K$_{2}$MgBe$_{2}$Se$_{4}$ [C2/m] by r2SCAN => m*$_{h}$,b 0.30 m₀, m* of holes at 3° from the normal to (100) 7.6 m₀, m$_{h}$ at 3° to [001] 18 m₀
C20H14ClNO3 [P-1] by r2SCAN+rVV10 => effective mass of holes at an angle of 9° to [1−10] 4.2 m₀, effective mass of holes at an angle of 24° to [110] 18 m₀
Na4Au2BiSb [Amm2] by r2SCAN+rVV10 => a-axis hole mass m$_{h}$,a 0.12 m₀, c-axis hole effective mass 1.2 m₀, m*$_{h}$,b 1.5 m₀
ThHfN2Te [P21/m] by r2SCAN => m*$_{h}$,b 0.26 m₀, effective hole mass m$_{h}$ parallel to [101] 1.6 m₀, effective mass of holes at an angle of 4° to [10−1] 5.2 m₀
KSeBr3 [P21/m, monoclinic] by r2SCAN+rVV10 => m$_{h}$* (17° from c*) 2.1 m₀, m*$_{h}$,b 4.1 m₀, hole eff. mass (17° from a) 6.1 m₀
C$_{14}$H$_{16}$MnN$_{2}$O$_{6}$ [P2$_{1}$/c] by r2SCAN+rVV10 => m*$_{h}$,b 15 m₀
YSbF$_{8}$ [P2$_{1}$/m] by r2SCAN => a-axis hole mass m$_{h}$,a 8.7 m₀, m*$_{h}$,b 18 m₀
scheelite-type NaTmMo$_{2}$O$_{8}$ [I-4] by r2SCAN => effective mass of holes in the a–b plane 2.4 m₀, c-axis hole effective mass 12 m₀
C$_{10}$H$_{2}$N$_{4}$O$_{8}$Pb$_{3}$ [C2/c] by r2SCAN+rVV10 => m$_{h}$ at 4° to [001] 3.0 m₀, m*$_{h}$,b 15 m₀, m* of holes at 4° from the normal to (100) 20 m₀
SrY2Te4 [Cmcm] by r2SCAN+rVV10 => c-axis hole effective mass 0.30 m₀, m*$_{h}$,b 0.86 m₀, a-axis hole mass m$_{h}$,a 1.6 m₀
C$_{19}$H$_{15}$ClN$_{4}$O [Cc] by r2SCAN+rVV10 => m$_{h}$ at 5° to [001] 8.2 m₀, m*$_{h}$,b 14 m₀, m* of holes at 5° from the normal to (100) 16 m₀
C$_{15}$H$_{7}$BBr$_{4}$F$_{2}$N$_{2}$ [C2/c] by r2SCAN+rVV10 => m$_{h}$* (11° from c*) 9.0 m₀, hole eff. mass (11° from a) 18 m₀, m*$_{h}$,b 46 m₀
CuInHfSeS$_{2}$ [Cmcm] by r2SCAN => a-axis hole mass m$_{h}$,a 0.35 m₀, c-axis hole effective mass 0.75 m₀, m*$_{h}$,b 29 m₀
Ba$_{2}$Fe$_{2}$O$_{5}$ [P4/mmm] by r2SCAN+U => effective mass of holes in the a–b plane 0.88 m₀
Ni$_{2}$CoSbO$_{6}$ [P1] by r2SCAN+U => hole eff. mass (4° from a) 3.3 m₀, m$_{h}$* (18° from b*) 8.7 m₀, out-of-plane hole effective mass (⊥ ab) 24 m₀
Na$_{4}$CoTeO$_{6}$ [P2/c] by r2SCAN+U => effective mass of holes at an angle of 11° to [101] 8.5 m₀, effective mass of holes at an angle of 9° to [10−1] 27 m₀, m*$_{h}$,b 28 m₀
Sc7BBr12 [R-3] by r2SCAN+rVV10 => effective mass of holes in the a–b plane 15 m₀, c-axis hole effective mass 1.4 m₀
CaGeO$_{3}$ [C2/c] by r2SCAN => hole eff. mass (31° from a) 1.5 m₀, m*$_{h}$,b 5.5 m₀, m$_{h}$* (31° from c*) 11 m₀
CdGaIO$_{6}$ [P-31c] by r2SCAN => effective mass of holes in the a–b plane 5.0 m₀, c-axis hole effective mass 3.9 m₀
ordered Zr$_{0.5}$Ti$_{0.5}$NiSn [Pm] by r2SCAN => m*$_{h}$,b 1.1 m₀, effective mass of holes at an angle of 10° to [10−1] 1.1 m₀, effective mass of holes at an angle of 14° to [101] 1.2 m₀
1T-SnSe2 [P-3m1] by r2SCAN+rVV10 => effective mass of holes in the a–b plane 1.1 m₀, c-axis hole effective mass 0.65 m₀
NaGaOS [Pmc2$_{1}$] by r2SCAN => a-axis hole mass m$_{h}$,a 1.5 m₀, c-axis hole effective mass 2.0 m₀, m*$_{h}$,b 2.7 m₀
Na$_{3}$Np$_{2}$PuSe$_{6}$ [C2/m] by r2SCAN+rVV10 => m*$_{h}$,b 1.1 m₀, a-axis hole mass m$_{h}$,a 1.2 m₀, out-of-plane hole effective mass (⊥ ab) 34 m₀
BiCu$_{2}$AlS$_{4}$ [I-42m] by r2SCAN => effective mass of holes in the a–b plane 0.95 m₀, c-axis hole effective mass 4.0 m₀
CaMg6VO8 [P4/mmm] by r2SCAN+U => effective mass of holes in the a–b plane 1.9 m₀
LaAu(CO3)2 [C2/c] by r2SCAN => m$_{h}$ at 13° to [001] 4.8 m₀, m*$_{h}$,b 20 m₀, m* of holes at 13° from the normal to (100) 23 m₀
TlSn2MoF8 [P-1] by r2SCAN+U => m$_{h}$* (15° from c*) 1.1 m₀, effective mass of holes at an angle of 20° to [1−10] 2.4 m₀, effective mass of holes at an angle of 12° to [110] 3.0 m₀
KDP-type NH$_{6}$AsO$_{4}$ by r2SCAN => effective mass of holes in the a–b plane 32 m₀, c-axis hole effective mass 12 m₀
CsGeSbTe$_{3}$ [P2$_{1}$/m] by r2SCAN+rVV10 => m*$_{h}$,b 0.23 m₀, c-axis hole effective mass 0.62 m₀, effective hole mass m$_{h}$ along the reciprocal axis a* 11 m₀
Hf$_{2}$ON$_{2}$ [P1] by r2SCAN => effective mass of holes at an angle of 3° to [101] 1.4 m₀, m$_{h}$* (6° from b*) 4.6 m₀, effective mass of holes at an angle of 5° to [10−1] 8.0 m₀
Pb2RuO5 [I4mm] by r2SCAN+rVV10 => effective mass of holes in the a–b plane 3.2 m₀, c-axis hole effective mass 7.6 m₀
anticotunnite Li$_{2}$O by r2SCAN => a-axis hole mass m$_{h}$,a 1.3 m₀, m*$_{h}$,b 2.3 m₀, c-axis hole effective mass 4.2 m₀